Calculated properties

We ran SevenNet-l3i5 (machine-learned potential) on the titanium cobalt nickel silicide Ti2Co3NiSi4 (C222) and found that its lowest zone-centre optic mode frequency (negative when imaginary) is 41.36 cm⁻¹. When ErIn(BO3)2 (R-3) is calculated with r²SCAN, the electron polaron level below the CBM is 2.11 eV and the self-trapping energy E_ST for electrons is 0.49 eV. We ran r2SCAN+rVV10 on Sn6AsTe3Se2 (C2/m) and found that its calculated SOC-corrected band gap is 0.00 eV. When the (01-12) surface of Cu6Zn3As4S12 (R3) (ending in AsS over AsS and Cu, from the bulk band edges) is calculated with r²SCAN, the surface electron affinity is 4.27 eV. When C on O's site next to Sc on Zr's site in monoclinic ZrO2 (P21/c) is calculated with PBE0 (remark: C_O–Sc_Zr(+3) has rearranged away from the named sites; the host may rearrange around C_O(+4)), the pair binding energy (> 0 is attractive) for (C_O–Sc_Zr)^{3+} formed from C_O^{4+} + Sc_Zr^{-} is 1.64 eV. We ran r²SCAN on K3H2F (Immm) (external pressure of 3 GPa) and found that its lowest zone-centre optic mode frequency (negative when imaginary) is 108.1 cm⁻¹, its ε_∞ (isotropic average) is 2.417 and its mean long-wavelength refractive index is 1.555. We ran r²SCAN on LaOSe (P21/c) and found that its bulk modulus B_0 is 81 GPa. When YAuAl2 (Cmcm) is calculated with r²SCAN, the ε_2 at 3 eV excluding the intraband (Drude) term is 16 and the ε_2 at 5 eV excluding the intraband (Drude) term is 7.8.